DFT results

TlHgO (C2/m); hybrid DFT (HSE06); volume of the conventional unit cell (12 atoms) 316.1 Å³; volume per atom 26.34 Å³